Computed values

[PBEsol] Cd2ZnS3 in P3m1: unit-cell volume (6 atoms) = 137.3 Å³
[r²SCAN+rVV10] Na2InPb in F-43m: unit-cell volume (Z = 4) = 428.0 Å³
[r²SCAN+rVV10] vacancy-ordered double perovskite Rb2TeCl6 in Fm-3m: unit-cell volume = 1045 Å³, number of atoms in the cell = 36
[r²SCAN] SrCdNbN3 in Cc: unit-cell volume (24 atoms) = 408.2 Å³
[PBEsol] InBiSe2 in C2/c: unit-cell volume = 444.6 Å³, number of atoms in the cell = 16
[MACE-MPA-0 (machine-learned potential)] ScTaO4 in Cmmm: unit-cell volume = 146.0 Å³, number of atoms in the cell = 12
[r²SCAN] ScZnAl2 in P4/mmm: unit-cell volume (4 atoms) = 67.04 Å³, volume per atom = 16.76 Å³
[r²SCAN] GaAlNSb in P3m1: unit-cell volume = 144.7 Å³, number of atoms in the cell = 8, volume per atom = 18.09 Å³
[PBEsol] Cu2InAlO4 in P2/m: unit-cell volume = 94.00 Å³, number of formula units Z = 1
[HSE03] NbMoB2 in Amm2: unit-cell volume = 85.55 Å³, number of formula units Z = 2, volume per atom = 10.69 Å³
[r²SCAN+D3(BJ)] YPdIn in P-62m: unit-cell volume = 192.5 Å³, number of atoms in the cell = 9, volume per atom = 21.39 Å³
[SG4] Pt in Cmcm: unit-cell volume (4 atoms) = 60.30 Å³
[r²SCAN] A-site-ordered spinel CuInCr4S8: unit-cell volume = 1022 Å³, number of atoms in the cell = 56
[PBEsol] TiMnSb in P4/nmm: unit-cell volume (Z = 2) = 99.98 Å³
[r²SCAN] BaMg2F6 in P63/mcm: unit-cell volume = 268.0 Å³, number of atoms in the cell = 18
[PET-MAD-S 1.6 (machine-learned potential)] SrSiSb in R3: unit-cell volume (hexagonal axes, Z = 12) = 1079 Å³
[r²SCAN+rVV10] BaTiS3 in P63mc: unit-cell volume (10 atoms) = 229.5 Å³
[PET-MAD-S 1.6 (machine-learned potential)] MgGa2GeN4 in Pmm2: unit-cell volume = 93.15 Å³, number of formula units Z = 1
[r²SCAN] V2Pd3Au2 in P-1: unit-cell volume = 107.8 Å³, number of atoms in the cell = 7
[r²SCAN] Y2HfN3 in R-3m: unit-cell volume (hexagonal axes, 126 atoms) = 1692 Å³
[PBE] CsFe2Cl7 in P21: unit-cell volume (Z = 2) = 758.0 Å³, volume per atom = 37.90 Å³
[PET-OMat-S (machine-learned potential)] InAlN2 in P3m1: unit-cell volume (16 atoms) = 212.1 Å³, volume per atom = 13.25 Å³
[r²SCAN] SrScHO2 in P4/mmm: unit-cell volume = 65.00 Å³, number of atoms in the cell = 5
[r²SCAN] Pb3SSeTe in Imm2: unit-cell volume = 364.0 Å³, number of formula units Z = 2, volume per atom = 30.33 Å³